Computed values

orthorhombic VNiRuIr in Pmmm, #47 / r²SCAN / quadrupole coupling size (Ni): 2.80 MHz / highest NQR line (Ni): 1.45 MHz / field gradient Vzz (Ru): 5.71 ×10²¹ V/m² / field gradient's asymmetry (Ru): 0.39 / quadrupole coupling size (Ru): 63.5 MHz / highest NQR line (Ru): 18.5 MHz
triclinic CsCu(SO4)2 in P-1, #2 / r²SCAN / quadrupole coupling size (Cu): 84.6 MHz / highest NQR line (Cu): 42.3 MHz / field gradient Vzz (S): -3.88 ×10²¹ V/m² / field gradient's asymmetry (S): 0.83 / quadrupole coupling size (S): 6.52 MHz / highest NQR line (S): 3.62 MHz